First-principles data

DFT-HSE06 gives Bi substituting for Ge in Ba2Ga3Al4Ge (space group P-4m2) (1 in 4) a substitution energy E$_{sub}$ of 0.54 eV.
MS0 predicts that Ag substituting for Zn in LaZnIn (space group P63mc) (1 in 8) (remark: doubtful: it includes the strain energy of another functional's geometry) has a substitution energy E$_{sub}$ of 0.21 eV.
DFT-PBEsol predicts that substitutional gold on the cobalt site ($\mathrm{Au_{Co}}$) in tetragonal FeCoHfSi$_{2}$ (space group I-4m2, no. 119) (sublattice concentration 1/5) has a substitution energy E$_{sub}$ of 1.66 eV.
DFT-r2SCAN gives substitutional tellurium on the bismuth site ($\mathrm{Te_{Bi}}$) in rhombohedral RbInBiH (space group R3m, no. 160) (sublattice concentration 1/8) (remark: doubtful) a substitution energy E$_{sub}$ of -0.42 eV.
DFT-r2SCAN gives substitutional indium on the silicon site ($\mathrm{In_{Si}}$) in hexagonal Hf$_{5}$Si$_{3}$ (space group P6$_{3}$/mcm, no. 193) (sublattice concentration 1/12) a substitution energy E$_{sub}$ of 1.85 eV.
r2SCAN+SOC gives substitutional lithium on the palladium site ($\mathrm{Li_{Pd}}$) in cubic Ti$_{6}$PdAu (space group Pm-3, no. 200) (sublattice concentration 1/4) a substitution energy E$_{sub}$ of 2.84 eV.
DFT (LDA) predicts that substitutional silicon on the aluminum site ($\mathrm{Si_{Al}}$) (site 5 of 6) in monoclinic Al$_{3}$N$_{2}$P (space group Cm, no. 8) (sublattice concentration 1/36) (remark: doubtful: it includes the strain energy of another functional's geometry) has a substitution energy E$_{sub}$ of 0.98 eV.
r2SCAN+D3(BJ) predicts that substitutional nitrogen on the selenium site ($\mathrm{N_{Se}}$) (site 3 of 6) in monoclinic NbWMoSe$_{6}$ (space group Cm, no. 8) (sublattice concentration 1/18) has a substitution energy E$_{sub}$ of 1.27 eV.
HSE06+D3(BJ) gives Ta substituting for Nb (site 1 of 2) in Hf2ZrNb2S10 (space group P3m1) (1 in 6) (remark: doubtful: it includes the strain energy of another functional's geometry) a substitution energy E$_{sub}$ of -0.16 eV.
BEEF-vdW gives Al substituting for Ge (site 1 of 5) in Ge7C (space group Pmm2) (1 in 56) (remark: doubtful: it includes the strain energy of another functional's geometry) a substitution energy E$_{sub}$ of 0.15 eV.
DFT-PBEsol gives substitutional gold on the silver site ($\mathrm{Au_{Ag}}$) (10-fold site) in monoclinic SrAgO$_{2}$ (space group C2/m, no. 12) (sublattice concentration 1/6) a substitution energy E$_{sub}$ of 0.05 eV.
PET-OMat-S (machine-learned potential) gives substitutional antimony on the selenium site ($\mathrm{Sb_{Se}}$) in monoclinic Cu$_{2}$InSeS$_{2}$ (space group Cc, no. 9) (sublattice concentration 1/6) a substitution energy E$_{sub}$ of 1.09 eV.
DFT-PBEsol gives substitutional lead on the aluminum site ($\mathrm{Pb_{Al}}$) (site 3 of 3) in tetragonal Sc$_{2}$GaAl$_{3}$N$_{6}$ (space group P4mm, no. 99) (sublattice concentration 1/12) a substitution energy E$_{sub}$ of 6.27 eV.
PET-OMat-S (machine-learned potential) gives substitutional calcium on the barium site ($\mathrm{Ca_{Ba}}$) in cubic Ba$_{2}$ZnSn (space group Fm-3m, no. 225) (sublattice concentration 1/16) a substitution energy E$_{sub}$ of 0.10 eV.
r2SCAN+rVV10 predicts that As substituting for S (site 2 of 5) in Hf2Sn2S5Se3 (space group Pm) (1 in 10) (remark: doubtful: it includes the strain energy of another functional's geometry) has a substitution energy E$_{sub}$ of 2.94 eV.
DFT-HSE06 gives Li substituting for Si in Ir2Si (space group Pnma) (1 in 8) (remark: doubtful: it includes the strain energy of another functional's geometry) a substitution energy E$_{sub}$ of 1.45 eV.